{"formula": "WNi7", "sg": "P-6m2, no. 187", "case": "ε_[1-100] = +1.5%, uniaxial", "xc": "DFT (PBEsol)", "density of states within about 0.2 eV of the Fermi level [states/eV per atom]": 0.992, "energy relative to the unstrained cell [meV/atom]": 2.073, "uniaxial stress, positive in tension [GPa]": 4.143}
{"formula": "Cr3W", "sg": "Immm, no. 71", "xc": "r2SCAN-L", "density of states within about 0.2 eV of the Fermi level [states/eV per atom]": 0.682, "mean Fermi velocity [10⁵ m/s]": 4.742}
{"formula": "Nb2Ta", "sg": "C2/m, no. 12", "case": "ε_[100] = +1.5%, uniaxial", "xc": "MS1", "density of states within about 0.2 eV of the Fermi level [states/eV per atom]": 1.416, "mean Fermi velocity [10⁵ m/s]": 4.737, "energy relative to the unstrained cell [meV/atom]": 1.507, "uniaxial stress, positive in tension [GPa]": 1.666}
{"formula": "MnRhCoSi", "sg": "F-43m, no. 216", "case": "-3% (001) biaxial strain, out-of-plane dimension fixed", "xc": "TM", "density of states within about 0.2 eV of the Fermi level [states/eV per atom]": 0.242, "mean Fermi velocity [10⁵ m/s]": 6.391, "spin polarisation near the Fermi level [%]": 99.79, "largest spin moment on one atom [μB]": 3.252}
{"formula": "PtAg3", "sg": "Pm-3m, no. 221", "case": "ε_[111] = +1%, uniaxial", "xc": "r2SCAN meta-GGA", "density of states within about 0.2 eV of the Fermi level [states/eV per atom]": 0.285, "mean Fermi velocity [10⁵ m/s]": 9.864, "energy relative to the unstrained cell [meV/atom]": 0.762, "uniaxial stress, positive in tension [GPa]": 1.474}
{"formula": "TaFe4Zn", "sg": "F-43m, no. 216", "xc": "AM05", "density of states within about 0.2 eV of the Fermi level [states/eV per atom]": 0.730, "spin polarisation near the Fermi level [%]": 8.97, "largest spin moment on one atom [μB]": 1.664}
{"formula": "VPt4Pd2 (110)", "sg": "C2/m, no. 12", "case": "thickness t = 10.5 Å", "xc": "r2SCAN+SOC", "density of states within about 0.2 eV of the Fermi level [states/eV per atom]": 0.820}
{"formula": "HfV2NiSi2", "sg": "R-3m, no. 166", "xc": "optB88-vdW", "density of states within about 0.2 eV of the Fermi level [states/eV per atom]": 1.002}
{"formula": "Zr3Se", "sg": "Cmcm, no. 63", "xc": "DFT (PBEsol)", "density of states within about 0.2 eV of the Fermi level [states/eV per atom]": 0.627, "shear modulus (Hill average) [GPa]": 53.81, "Young's modulus (Hill average) [GPa]": 140.8, "Poisson's ratio (Hill average)": 0.308, "longitudinal speed of sound in a polycrystal [km/s]": 5.154, "transverse speed of sound in a polycrystal [km/s]": 2.716}
{"formula": "IrAu2Zn5 (100)", "sg": "I4/mmm, no. 139", "case": "thickness t = 10.0 Å", "xc": "DFT (PBEsol)", "density of states within about 0.2 eV of the Fermi level [states/eV per atom]": 0.271}
{"formula": "Pd4Au3Al (100)", "sg": "I4/mmm, no. 139", "case": "thickness t = 10.2 Å", "xc": "HSE06 hybrid DFT", "density of states within about 0.2 eV of the Fermi level [states/eV per atom]": 0.202}
{"formula": "MgZrCuZn", "sg": "F-43m, no. 216", "xc": "DFT-LDA", "density of states within about 0.2 eV of the Fermi level [states/eV per atom]": 0.399, "mean Fermi velocity [10⁵ m/s]": 6.101}
{"formula": "Zr2IrNi", "sg": "Amm2", "case": "on the lattice of Zr2CoNi", "xc": "r2SCAN meta-GGA", "density of states within about 0.2 eV of the Fermi level [states/eV per atom]": 0.683, "mean Fermi velocity [10⁵ m/s]": 3.690}
{"formula": "MgTi2Nb", "sg": "P4/mmm, no. 123", "xc": "mTASK", "density of states within about 0.2 eV of the Fermi level [states/eV per atom]": 1.039, "mean Fermi velocity [10⁵ m/s]": 2.981}
{"formula": "Nb4TiMo", "sg": "P-3m1, no. 164", "xc": "SG4", "density of states within about 0.2 eV of the Fermi level [states/eV per atom]": 1.335}
{"formula": "In2BP2Sb", "sg": "P3m1, no. 156", "xc": "DFT (PBEsol)", "remark": "doubtful", "density of states within about 0.2 eV of the Fermi level [states/eV per atom]": 0.234}
{"formula": "Zr3ScCd4", "sg": "I4mm, no. 107", "case": "constrained to the Zr3ScAu4 lattice", "xc": "r2SCAN+SOC", "density of states within about 0.2 eV of the Fermi level [states/eV per atom]": 0.510}
{"formula": "CuSe", "sg": "I4/m, no. 87", "case": "constrained to the AuSe lattice", "xc": "r2SCAN meta-GGA", "density of states within about 0.2 eV of the Fermi level [states/eV per atom]": 0.456}
{"formula": "Ti2CoZn", "sg": "P4/mmm, no. 123", "xc": "DFT (PBEsol)", "density of states within about 0.2 eV of the Fermi level [states/eV per atom]": 0.915, "mean Fermi velocity [10⁵ m/s]": 2.588}
{"formula": "TaGe2", "sg": "I4/mmm, no. 139", "xc": "LDA (VWN)", "density of states within about 0.2 eV of the Fermi level [states/eV per atom]": 0.282, "mean Fermi velocity [10⁵ m/s]": 7.730}
{"formula": "tetragonal YSi2", "xc": "DFT-LDA", "density of states within about 0.2 eV of the Fermi level [states/eV per atom]": 0.396}
{"formula": "PbGe", "sg": "P63mc", "xc": "TM", "remark": "doubtful: the cell isn't fully relaxed", "density of states within about 0.2 eV of the Fermi level [states/eV per atom]": 0.130}
{"formula": "YPt2Sn", "sg": "Fm-3m, no. 225", "xc": "DFT (PBEsol)", "density of states within about 0.2 eV of the Fermi level [states/eV per atom]": 0.494, "mean Fermi velocity [10⁵ m/s]": 7.227, "Drude plasma energy (mean over directions) [eV]": 6.025, "resistivity times mean free path, ρλ (mean over directions) [10⁻¹⁶ Ω m²]": 10.44}
{"formula": "ordered Hf1.5Zr0.5N", "sg": "Amm2, no. 38", "case": "constrained to the ZrTi3N2 lattice", "xc": "DFT (PBEsol)", "density of states within about 0.2 eV of the Fermi level [states/eV per atom]": 0.459}